[SevenNet-l3i5 (machine-learned potential)] cubic HfFeHg4 (No. 216): unit cell volume (Z = 4) = 520.6 Å³, volume per atom = 21.69 Å³
[HSE06 hybrid DFT] RbLiZrF6 (P312): unit cell volume (Z = 1) = 158.1 Å³
[r2SCAN meta-GGA] La2Zn2In (P4/mbm): unit cell volume (Z = 2) = 256.4 Å³, volume per atom = 25.64 Å³
[RPBE] 1T-TiSe2 (No. 164) (remark: it relaxed far from the starting structure): unit cell volume (3 atoms) = 92.04 Å³
[PBE+D3(BJ)] tetragonal SiS2 (No. 137): unit cell volume = 122.7 Å³, number of formula units Z = 2
[AM05] diamond-cubic Ge (Fd-3m): unit cell volume = 183.2 Å³, number of atoms in the cell = 8
[r2SCAN meta-GGA] ZrTaNbIr (F-43m): unit cell volume = 279.2 Å³, number of formula units Z = 4
[r2SCAN meta-GGA] monoclinic InGa2Al2P5 (No. 8): unit cell volume (20 atoms) = 426.5 Å³
[DFT (PBEsol)] hexagonal NaBC (No. 194): unit cell volume (6 atoms) = 56.77 Å³, volume per atom = 9.462 Å³
[r2SCAN meta-GGA] orthorhombic NaGe2N3 (No. 36): unit cell volume (Z = 4) = 292.3 Å³, volume per atom = 12.18 Å³
[OFR2] cubic SrCa3O4 (No. 221): unit cell volume = 116.2 Å³, number of atoms in the cell = 8, volume per atom = 14.53 Å³
[DFT (PBEsol)] CaLa2Ni2 (P2/m): unit cell volume = 126.9 Å³, number of atoms in the cell = 5
[DFT-LDA] cubic ScF3: unit cell volume (4 atoms) = 62.30 Å³, volume per atom = 15.57 Å³
[r2SCAN meta-GGA] trigonal CsAgIn2Te4 (No. 152): unit cell volume (Z = 3) = 903.6 Å³, volume per atom = 37.65 Å³
[r2SCAN meta-GGA] orthorhombic V5Mo5Si6 (No. 38): unit cell volume = 432.3 Å³, number of formula units Z = 2
[DFT-LDA] Zr2GaC MAX phase: unit cell volume = 129.8 Å³, number of formula units Z = 2, volume per atom = 16.23 Å³